Computed values

We ran DFT-r2SCAN on monoclinic GdWO4Cl in C2/m and found that its total magnetic moment is 0.00 μB/formula unit. When orthorhombic CoIrP in Pnma is calculated with DFT-r2SCAN, the total magnetic moment is 0.00 μB/formula unit. We ran r2SCAN+rVV10 on monoclinic Na5TaWSe8 in C2 and found that its net magnetic moment per formula unit is 0.00 μB. We ran DFT-r2SCAN on rhombohedral K2EuBe2F8 in R-3m and found that its net magnetic moment is 7.00 μB per formula unit. We ran DFT-PBE on K4Co8Sn in C2/m (remark: another spin order may be lower) and found that its magnetic moment is 13.74 μB/formula unit. We ran r2SCAN+U on Ca2MnSnO6 in P21/c and found that its magnetic moment per formula unit is 3.0 μB. When tetragonal Co7Ga in I4/mmm is calculated with DFT-r2SCAN (remark: another spin order may be lower), the net magnetic moment is 12.29 μB/formula unit. We ran DFT-r2SCAN on tetragonal Ti2NbAl in I4/mmm and found that its net moment is 0.00 μB per formula unit.